Q: What does GGA-PBEsol give for Ge1 O4 Si1 (space group P-421m)?
A: The conventional cell volume is 103.5 Å³, the number of formula units Z is 2 and the volume per atom is 8.625 Å³.